1. GaAl3Sb2As2 (Pmn21): r2SCAN+rVV10 volume 25.7 Å³/atom
2. MgTiSiO5 (Cc): r2SCAN+SOC r2SCAN gap with the coupling 3.45 eV
3. Ca2BiIrO8 (calcium bismuth iridium oxide) (Cmmm): HSE06+SOC (remark: The electrons are so heavy that they may hop rather than move in bands, which the calculation assumes) undoped conductivity over relaxation time (a, 600 K) 0.00012 ×10¹⁸ per Ω m s, undoped conductivity over relaxation time (a, 900 K) 0.010 ×10¹⁸ per Ω m s, undoped conductivity over relaxation time (b, 600 K) 3e-05 ×10¹⁸ per Ω m s, undoped conductivity over relaxation time (b, 900 K) 0.0020 ×10¹⁸ per Ω m s, undoped conductivity over relaxation time (c, 600 K) 0.00016 ×10¹⁸ per Ω m s, undoped conductivity over relaxation time (c, 900 K) 0.014 ×10¹⁸ per Ω m s
4. amorphous Bi0.16Nb0.15Te0.69O1.995: r2SCAN+rVV10 (remark: a learned potential made the glass) Cahill-Pohl minimum thermal conductivity at 300 K 0.59 W/(m K), Cahill-Pohl minimum thermal conductivity at high temperature 0.62 W/(m K), longitudinal speed of sound 3.24 km/s, transverse speed of sound 1.85 km/s